Calculated properties

Rb$_4$IO$_5$ (I4, No. 79) by r²SCAN -> volume of the unit cell 407.8 Å³, number of atoms in the cell 20
HfTiNb2Co2Si4 (Cm) by r2SCAN+rVV10 -> unit-cell volume 283.9 Å³, number of formula units Z 2
SrLaAlO$_4$ (I4mm, No. 107) by GGA-PBE -> cell volume V 182.4 Å³, number of atoms in the cell 14
SrCd$_2$As$_2$ (P$\bar{3}$m1, No. 164) by GGA-PBE -> volume of the unit cell (5 atoms) 133.9 Å³
ordered GeS$_{0.75}$Se$_{0.25}$Te (P3m1, No. 156) by rVV10 -> cell volume V 309.5 Å³, number of atoms in the cell 12, volume per atom 25.80 Å³
SrAuZn$_2$Sn (Imm2, No. 44) by r2SCAN+rVV10+SOC -> unit cell volume (10 atoms) 218.9 Å³
MoTaW$_2$ (P4/mmm, No. 123) by EAM (force field) -> cell volume (Z = 1) 65.14 Å³
hexagonal La$_2$O$_3$ by PET-OMAD-S (machine-learned potential) (remark: doubtful: it relaxed to a cell whose proportions differ from the given one's by over 8%) -> cell volume V (5 atoms) 79.18 Å³, volume per atom 15.84 Å³